Calculated properties

Within PBEsol, Zr3Ti2Sn3 (P6_3/mcm) is found to have a density ρ of 7.39 g/cc and a Fermi-level density of states of 0.57 per eV per atom. Within r2SCAN+rVV10, TiNi2Si2 (I4/mmm) is found to have a density ρ of 5.82 g/cc, a cohesion energy of 5.53 eV atom⁻¹ and a Fermi-level density of states of 0.69 per eV per atom. MnO(OH) (Pnma) was studied in r2SCAN+U+rVV10, where its density ρ equals 4.19 g/cc and its energy relative to competing phases equals 6 meV atom⁻¹. Experiment gives MnO(OH) (Pnma) a density of 4.2 g/cm³ (groutite, given as specific gravity). CaNi6 (I4/mmm) was studied in r2SCAN, where its density ρ equals 7.39 g/cc, its energy relative to competing phases equals 111 meV atom⁻¹, its cohesion energy equals 4.24 eV atom⁻¹ and its Fermi-level density of states equals 0.94 per eV per atom. Within r2SCAN+rVV10, Tl2I3Br (P2_1/m) is found to have a density ρ of 6.36 g/cc, an energy relative to competing phases of 51 meV atom⁻¹ and a cohesion energy of 2.28 eV atom⁻¹. Within r2SCAN+U, MnO2 (I41/amd) is found to have a density ρ of 4.71 g/cc and an energy relative to competing phases of 96 meV atom⁻¹. Measurements on MnO2 (pyrolusite, P42/mnm) find a density of 5.08 g/cm³. Within r2SCAN, RbFeF3 (Pm-3m) is found to have a density ρ of 4.57 g/cc, an energy relative to competing phases of 9 meV atom⁻¹ and a cohesion energy of 4.28 eV atom⁻¹. PbSnTe2 (P4/nmm) was studied in r2SCAN+rVV10, where its density ρ equals 7.31 g/cc, its energy relative to competing phases equals 6 meV atom⁻¹ and its cohesion energy equals 3.27 eV atom⁻¹. Within r2SCAN, Li2CdHfS4 (Pmn21) is found to have a density ρ of 3.90 g/cc, an energy relative to competing phases of 102 meV atom⁻¹ and a cohesion energy of 4.20 eV atom⁻¹. Within r2SCAN, Ag2O3 (Fdd2) is found to have a density ρ of 7.00 g/cc, an energy relative to competing phases of 86 meV atom⁻¹ and a cohesion energy of 2.90 eV atom⁻¹. When it is measured, the density is 7.084 g/cm³. Within rev-vdW-DF2, SrAlSi (P-6m2) is found to have a density ρ of 3.23 g/cc, an energy relative to competing phases of -36 meV atom⁻¹ and a Fermi-level density of states of 0.41 per eV per atom. Li2ZnB2O5 (Cm) was studied in r2SCAN, where its density ρ equals 3.20 g/cc, its energy relative to competing phases equals 53 meV atom⁻¹ and its cohesion energy equals 5.45 eV atom⁻¹. Within PBE, BaCrF6 (R-3m) is found to have a density ρ of 4.32 g/cc, an energy relative to competing phases of -55 meV atom⁻¹, a cohesion energy of 4.70 eV atom⁻¹ and a Fermi-level density of states of 0.49 per eV per atom. ZrGa2 (Cmmm) was studied in r2SCAN, where its density ρ equals 7.21 g/cc, its cohesion energy equals 4.41 eV atom⁻¹ and its Fermi-level density of states equals 0.31 per eV per atom. half-Heusler ZrPdSn was studied in PBEsol, where its density ρ equals 8.363 g/cc, its mean nearest-neighbour distance equals 2.732 Å, its length of lattice vector a equals 6.310 Å and its avg. NN distance at the Zr site (4 neighbors) equals 2.732 Å. Measurements on it find a density of 8.32 g/cm³ (AgAsMg type, powder, X-ray density) and a = 6.321 Å (AgAsMg type, powder). Within PBE, La3Al2Ge2 (Immm) is found to have a density ρ of 5.56 g/cc, an energy relative to competing phases of -7 meV atom⁻¹, a cohesion energy of 4.57 eV atom⁻¹ and a Fermi-level density of states of 0.52 per eV per atom. Within optB86b-vdW, TaI4Br (C2/m) is found to have a density ρ of 5.64 g/cc and an energy relative to competing phases of 17 meV atom⁻¹. TiCrP (P-62m) was studied in r2SCAN, where its density ρ equals 5.72 g/cc, its energy relative to competing phases equals -62 meV atom⁻¹, its cohesion energy equals 4.79 eV atom⁻¹ and its Fermi-level density of states equals 0.40 per eV per atom. Within r2SCAN, BaCuN (P4_2/mmc) is found to have a density ρ of 6.08 g/cc, an energy relative to competing phases of 99 meV atom⁻¹ and a Fermi-level density of states of 0.14 per eV per atom. (NH4)2NaCrF6 (Fm-3m) was studied in r2SCAN, where its density ρ equals 2.46 g/cc and its cohesion energy equals 3.79 eV atom⁻¹. KPtBi (P6_3/mmc) (ISPIN = 1) was studied in HSE06, where its density ρ equals 7.47 g/cc. Within r2SCAN, RbOH (P4/nmm) is found to have a density ρ of 3.60 g/cc, an energy relative to competing phases of 40 meV atom⁻¹ and a cohesion energy of 3.34 eV atom⁻¹. Experiment gives RbOH (P21/m) a density of 3.203 g/cm³ (284 K). Within optB86b-vdW, Ca3Cu2O4Cl2 (I4/mmm) is found to have a density ρ of 4.06 g/cc, an energy relative to competing phases of 0 meV atom⁻¹ and a Fermi-level density of states of 0.14 per eV per atom. Within r2SCAN, BaIn2 (Imma) is found to have a density ρ of 6.23 g/cc, an energy relative to competing phases of -74 meV atom⁻¹, a cohesion energy of 2.93 eV atom⁻¹ and a Fermi-level density of states of 0.19 per eV per atom. KNaIn2Te4 (I422) was studied in r2SCAN+rVV10, where its density ρ equals 5.13 g/cc, its energy relative to competing phases equals 5 meV atom⁻¹ and its cohesion energy equals 2.97 eV atom⁻¹. Within r2SCAN, EuRh5InAs2 (P4/mmm) is found to have a density ρ of 10.22 g/cc, a cohesion energy of 4.83 eV atom⁻¹ and a Fermi-level density of states of 0.81 per eV per atom. Within r2SCAN, TiNbCN (R3m) is found to have a density ρ of 6.64 g/cc, a cohesion energy of 7.10 eV atom⁻¹ and a Fermi-level density of states of 0.335 per eV per atom. KNaSeS (P6_3mc) was studied in r2SCAN+rVV10, where its density ρ equals 2.58 g/cc, its energy relative to competing phases equals 41 meV atom⁻¹ and its cohesion energy equals 3.00 eV atom⁻¹. Within r2SCAN, U3Si2 (P4/mbm) is found to have a density ρ of 11.68 g/cc, a cohesion energy of 5.42 eV atom⁻¹ and a Fermi-level density of states of 1.19 per eV per atom. When it is measured, the density is 12.2 g/cm³ (tetragonal, theoretical density). Within PBE, V2ON (R-3m) (no spin) is found to have a density ρ of 5.94 g/cc, a cohesion energy of 6.15 eV atom⁻¹ and a Fermi-level density of states of 0.79 per eV per atom. Au3ScCl6 (P312) was studied in r2SCAN+rVV10, where its density ρ equals 5.95 g/cc, its energy relative to competing phases equals 40 meV atom⁻¹ and its cohesion energy equals 3.51 eV atom⁻¹. ScAlCO (R-3m) was studied in r2SCAN+rVV10, where its density ρ equals 3.59 g/cc and its cohesion energy equals 6.58 eV atom⁻¹.